{"compound": "Y2Mo3O12", "space_group": "P-421m", "system": "interstitial Y", "method": "r2SCAN with HSE06 band edges", "unpaired-electron count n_unp at a net charge of +3": 0.00, "unpaired-electron count n_unp at a net charge of +2": 1, "unpaired-electron count n_unp at a net charge of +1": 2, "unpaired-electron count n_unp at a net charge of 0": 3}